{"formula": "Sn₄Au₂Pt", "sg": "#12", "xc": "DFT (r2SCAN)", "PDOS(EF) of platinum 5d orbitals per eV per atom of Pt": 0.16, "PDOS(EF) of gold 5d orbitals per eV per atom of Au": 0.086, "PDOS(EF) of tin 5s orbitals per eV per atom of Sn": 0.072, "PDOS(EF) of tin 5p orbitals per eV per atom of Sn": 0.38}
{"formula": "Ir₂Y₅", "sg": "#15", "xc": "DFT (r2SCAN)", "Fermi-level density of states g(EF) in the presence of SOC [per eV per atom]": 0.85, "cohesive energy with SOC [eV atom⁻¹]": 5.42}
{"formula": "Fe₅CaO₇(001) surface", "sg": "#63", "case": "O termination above Fe, from the bulk band edges", "xc": "hybrid DFT (HSE06)", "surface ionization energy [eV]": 5.20}
{"formula": "Ag₂Tl₂Rb₃CsTe₄", "sg": "#6", "xc": "DFT (PBEsol)", "hole effective mass (harmonic mean over directions) [m_e]": 1.058, "modulus of rigidity (Hill average) [GPa]": 7.67, "Young's modulus E in the Hill approximation [GPa]": 20.31, "Poisson's ratio (Voigt–Reuss–Hill average)": 0.325, "longitudinal sound velocity vl (polycrystalline) [km/s]": 2.287}
{"formula": "BiY₃S₂", "sg": "#164", "xc": "DFT (r2SCAN)", "plasma energy ħω_p [eV]": 3.07, "√⟨v_F²⟩ [×10⁵ m/s]": 4.74, "ρλ [×10⁻¹⁶ Ω m²]": 27.5, "ωp,min [eV]": 2.16, "maximum Drude plasma frequency [eV]": 3.43, "product of resistivity and electron mean free path along the most favourable axis [×10⁻¹⁶ Ω m²]": 22.3}
{"formula": "Ir₂Zr₂Ca", "sg": "#139", "case": "+1.5% biaxial strain in the (001) plane", "xc": "PET-OMAD-S (machine-learned potential)", "mean atomic volume [Å³/atom]": 22.1}
{"formula": "Ag₃GaP₂O₈", "sg": "#12", "xc": "r2SCAN+SOC", "r2SCAN gap with SOC [eV]": 1.97}
{"formula": "MoSi2-type AlAu₂", "case": "-0.8% uniaxial strain along [110]", "xc": "DFT (PBEsol)", "lowest zone-centre optic mode frequency (negative when imaginary) [cm^-1]": 88.42}
{"formula": "TaLaBa₂O₆", "sg": "#12", "xc": "DFT (r2SCAN)", "modulus of the lanthanum nuclear quadrupole coupling e²Qq/h [MHz]": 25.4, "highest ν_NQR(La) [MHz]": 5.19, "Vzz at the Ta nucleus [×10²¹ V/m²]": -1.98, "Ta-site field-gradient asymmetry parameter": 0.79, "modulus of the tantalum nuclear quadrupole coupling e²Qq/h [MHz]": 152, "highest ν_NQR(Ta) [MHz]": 30.4}
{"formula": "MgCu2-type Pt₂Nd", "xc": "DFT (PBEsol)", "cell parameter a [Å]": 7.697, "expt.": "a = 7.694 Å (C15 Cu2Mg type)"}
{"formula": "PtAt₂Br₂", "sg": "#65", "xc": "r2SCAN+rVV10 shifted to the HSE06 gap", "long-wavelength refractive index": 3.35, "ion-clamped dielectric constant": 11.2, "refractive index at 589 nm": 4.34, "static electronic birefringence": 0.582, "589 nm birefringence": 2.717, "threshold energy for direct absorption of 1 per micrometer [eV]": 0.99}
{"formula": "Ba₀.₇Sr₀.₃O in contact with GaN", "xc": "r2SCAN with hybrid band edges", "remark": "a learned potential made the glass; this method failed a lab check: barrier for electrons", "conduction band offset (Ba0.7Sr0.3O relative to GaN) [eV]": 0.556}